[DFT-r2SCAN] NbTi4N4 (I4/m), anion: N: reaction energy for hydrolysis to NH3 = -1.56 eV per H₂O